According to r2SCAN + SOC, conduction electrons in PdP2 (C2/c) (remark: The undoped crystal's own electrons and holes change the coefficient by 10 μV/K or more up to 10¹⁸ per cm³ at 600 K and up to 10¹⁹ at 900 K, and the second set's often at heavier doping and lower temperature too. Those values hang on the gap, and on giving electrons and holes the same relaxation time. r2SCAN usually makes a gap too narrow. HSE06 gives these bands a gap of 0.99 eV) has a largest ratio of power factor to scattering time at 300 K with a thermopower of at least 100 μV/K in magnitude of 16 ×10¹⁰ W/(m K² s).
According to HSE06 + SOC, conduction electrons in BeGeAsP (Cc) has a highest power factor normalised by the relaxation time at 300 K of 6.4 ×10¹⁰ W/(m K² s), a highest power factor normalised by the relaxation time at 600 K of 28 ×10¹⁰ W/(m K² s) and a highest power factor normalised by the relaxation time at 900 K of 63 ×10¹⁰ W/(m K² s).
According to r2SCAN + SOC, conduction electrons in alpha-CdCrO4 has a highest power factor normalised by the relaxation time at 300 K of 11 ×10¹⁰ W/(m K² s), a highest power factor normalised by the relaxation time at 600 K of 25 ×10¹⁰ W/(m K² s) and a highest power factor normalised by the relaxation time at 900 K of 29 ×10¹⁰ W/(m K² s).
According to HSE06 + SOC, p-type transport in CsBe2(BO3)F2 (R32) has a highest power factor normalised by the relaxation time at 300 K of 14 ×10¹⁰ W/(m K² s), a highest power factor normalised by the relaxation time at 600 K of 21 ×10¹⁰ W/(m K² s) and a highest power factor normalised by the relaxation time at 900 K of 24 ×10¹⁰ W/(m K² s).
At the r2SCAN + SOC level, p-type transport in zircon-type ScAsO4 (I4_1/amd) shows a highest power factor normalised by the relaxation time at 300 K of 19 ×10¹⁰ W/(m K² s), a highest power factor normalised by the relaxation time at 600 K of 44 ×10¹⁰ W/(m K² s) and a highest power factor normalised by the relaxation time at 900 K of 57 ×10¹⁰ W/(m K² s).
According to r2SCAN + SOC, conduction electrons in RbBS2 (R-3c) has a highest power factor normalised by the relaxation time at 300 K of 12 ×10¹⁰ W/(m K² s), a highest power factor normalised by the relaxation time at 600 K of 15 ×10¹⁰ W/(m K² s) and a highest power factor normalised by the relaxation time at 900 K of 15 ×10¹⁰ W/(m K² s).
According to HSE06 + SOC, electrons in InTiF5 (Immm) has a highest power factor normalised by the relaxation time at 300 K of 15 ×10¹⁰ W/(m K² s), a highest power factor normalised by the relaxation time at 600 K of 25 ×10¹⁰ W/(m K² s) and a highest power factor normalised by the relaxation time at 900 K of 32 ×10¹⁰ W/(m K² s).
According to r2SCAN + SOC, conduction electrons in m-ZrO2 has a highest power factor normalised by the relaxation time at 300 K of 9.5 ×10¹⁰ W/(m K² s), a highest power factor normalised by the relaxation time at 600 K of 24 ×10¹⁰ W/(m K² s) and a highest power factor normalised by the relaxation time at 900 K of 39 ×10¹⁰ W/(m K² s).
According to HSE06 hybrid DFT, holes in In4GeS4 (Pa-3) has a highest power factor normalised by the relaxation time at 300 K of 13 ×10¹⁰ W/(m K² s).
According to r2SCAN + SOC, conduction electrons in Ag2GaAlS4 (I-4) has a highest power factor normalised by the relaxation time at 300 K of 1.9 ×10¹⁰ W/(m K² s), a highest power factor normalised by the relaxation time at 600 K of 5.1 ×10¹⁰ W/(m K² s) and a highest power factor normalised by the relaxation time at 900 K of 9.1 ×10¹⁰ W/(m K² s).
According to HSE06 + SOC, conduction electrons in Ba3SrN2F2 (Cm) has a highest power factor normalised by the relaxation time at 300 K of 11 ×10¹⁰ W/(m K² s), a highest power factor normalised by the relaxation time at 600 K of 29 ×10¹⁰ W/(m K² s) and a highest power factor normalised by the relaxation time at 900 K of 48 ×10¹⁰ W/(m K² s).
At the HSE06 + SOC level, electrons in AgSnF5 (C2/c) shows a highest power factor normalised by the relaxation time at 300 K of 3.1 ×10¹⁰ W/(m K² s), a highest power factor normalised by the relaxation time at 600 K of 8.6 ×10¹⁰ W/(m K² s) and a highest power factor normalised by the relaxation time at 900 K of 15 ×10¹⁰ W/(m K² s).
At the HSE06 + SOC level, conduction electrons in Sr3W2O9 (C2/c) shows a highest power factor normalised by the relaxation time at 300 K of 4.1 ×10¹⁰ W/(m K² s), a highest power factor normalised by the relaxation time at 600 K of 12 ×10¹⁰ W/(m K² s) and a highest power factor normalised by the relaxation time at 900 K of 22 ×10¹⁰ W/(m K² s).
According to HSE06 + SOC, conduction electrons in TaN (I4_1md) has a largest ratio of power factor to scattering time at 300 K with a thermopower of at least 100 μV/K in magnitude of 13 ×10¹⁰ W/(m K² s).
According to r2SCAN + SOC, p-type transport in Ba3AsN (C2/m) has a highest power factor normalised by the relaxation time at 300 K of 8.3 ×10¹⁰ W/(m K² s), a highest power factor normalised by the relaxation time at 600 K of 18 ×10¹⁰ W/(m K² s) and a highest power factor normalised by the relaxation time at 900 K of 27 ×10¹⁰ W/(m K² s).
At the r2SCAN + SOC level, holes in BeSO4 (I-4) (remark: The holes are so heavy that they may hop rather than move in bands, which the calculation assumes) shows a highest power factor normalised by the relaxation time at 300 K of 19 ×10¹⁰ W/(m K² s), a highest power factor normalised by the relaxation time at 600 K of 17 ×10¹⁰ W/(m K² s) and a highest power factor normalised by the relaxation time at 900 K of 16 ×10¹⁰ W/(m K² s).